First-principles data

HSE06 hybrid DFT predicts that the (11-20) surface of FeIr2Pd [R-3m] (5.4 Å film) (remark: doubtful) has a work function Φ of 4.8 eV.

r²SCAN+U+rVV10 shifted to the HSE06 gap predicts that PdMnRbCl6 [Cm] has a RI at 589 nm (along b) of 0.38, a refractive index at 589 nm nearly normal to the bc plane of 2.27 and a refractive index at 4° from [001] at a wavelength of 589 nm of 2.40.